Simulation summary

Ni3Co3Fe2 in Fmmm, no. 69; DFT-r2SCAN; unit cell volume (Z = 4) 349.5 Å³
ordered Si0.5Sn0.5 in Fm-3m, no. 225; GFN1-xTB (tight binding); conventional cell volume 157.2 Å³; number of atoms in the cell 8